| Crystal | Space group | Theory | Result |
|---|---|---|---|
| hafnium niobium vanadium nitride Hf2NbVN4 | Cm | r²SCAN | volume of the conventional unit cell 174.3 Å³; number of atoms in the cell 16 |
| rock salt hafnium carbide | Fm-3m | r²SCAN | volume of the conventional unit cell 99.95 Å³; number of atoms in the cell 8 |
| potassium lithium uranium fluoride KLiUF8 | I-4 | HSE06 | volume of the conventional unit cell (Z = 2) 345.6 Å³; volume per atom 15.71 Å³ |
| C6H4F4Br2Bi2 | P-1 | r2SCAN+D3(BJ)-ATM | volume of the conventional unit cell (18 atoms) 318.7 Å³ |
| Ti4ReOs3 | Im-3m | r²SCAN | volume of the conventional unit cell 234.9 Å³; number of formula units Z 2 |
| rhombohedral cesium lead fluoride | - | r²SCAN | volume of the conventional unit cell (hexagonal axes) 662.1 Å³; number of atoms in the cell 30 |
| Ti-Ru compound Ti2Ru | P4/mmm | PET-OMAD-S (machine-learned potential) | volume of the conventional unit cell 89.25 Å³; number of atoms in the cell 6 |
| palladium germanide Pd2Ge | P63/mmc | PET-OMat-S (machine-learned potential) | volume of the conventional unit cell (6 atoms) 91.97 Å³ |
| Ca2Cd3Se4Te | Cm | r²SCAN | volume of the conventional unit cell 509.4 Å³; number of atoms in the cell 20 |
| K2TaBiO6 | Amm2 | PBEsol | volume of the conventional unit cell 273.5 Å³; number of formula units Z 2 |
| calcium cobalt arsenide CaCo2As2 | I4/mmm | r²SCAN | volume of the conventional unit cell (Z = 2) 161.7 Å³ |
| Au2CuVTe4 | P-42m | PET-MAD-S 1.6 (machine-learned potential) | volume of the conventional unit cell (Z = 1) 229.0 Å³; volume per atom 28.62 Å³ |
| Mo3WTe4Se4 | Pm | rev-vdW-DF2 | volume of the conventional unit cell 277.9 Å³; number of atoms in the cell 12 |
| iron nickel selenide FeNiSe4 | P21/c | PET-OMat-S (machine-learned potential) | volume of the conventional unit cell 201.9 Å³; number of atoms in the cell 12 |
| indium scandium oxide InScO3 | P63/mmc | MACE-MPA-0 (machine-learned potential) | volume of the conventional unit cell 131.8 Å³; number of formula units Z 2 |
| manganese gallium iodide MnGaI | P-3m1 | r2SCAN+rVV10 | volume of the conventional unit cell (6 atoms) 148.9 Å³ |
| calcium indium phosphide CaIn2P2 | R-3m | r²SCAN | volume of the conventional unit cell (hexagonal axes, 15 atoms) 373.1 Å³; volume per atom 24.87 Å³ |
| Hf4Ta4Mn7Ru | P-43m | PBEsol | volume of the conventional unit cell (16 atoms) 234.2 Å³ |
| Li-Sc-Ag-In compound LiScAgIn | F-43m | r²SCAN | volume of the conventional unit cell (16 atoms) 293.1 Å³ |
| Bi2Pt2RhTe4 | P-3m1 | r2SCAN+rVV10 | volume of the conventional unit cell 225.4 Å³; number of atoms in the cell 9; volume per atom 25.04 Å³ |
| SiSn | P63mc | PBE | volume of the conventional unit cell 337.8 Å³; number of atoms in the cell 12 |
| potassium thallium tin bromide KTlSn2Br6 | R3 | HSE06 | volume of the conventional unit cell (hexagonal axes, Z = 3) 1220 Å³ |
| cuprite-type gold(I) oxide | - | PBEsol+D3 | volume of the conventional unit cell (6 atoms) 103.4 Å³ |
| In2S2Te | Cc | SCAN+rVV10 | volume of the conventional unit cell (Z = 4) 597.8 Å³ |